formula; space group; method; result
monoclinic Al2 Ca2 Mg1 Tl4; C2/m; WC; unit cell volume (Z = 2) 444.9 Å³
monoclinic Mn9 Sn8 Sr2; Cm; r2SCAN; "unit cell volume 806.0 Å³; number of formula units Z 2"